r²SCAN predicts that Hf<sub>2</sub>Zr<sub>2</sub>N<sub>3</sub> (hafnium zirconium nitride) (space group C2/m) has a unit-cell volume of 189.6 Å³, a number of atoms in the cell of 14 and a volume per atom of 13.54 Å³.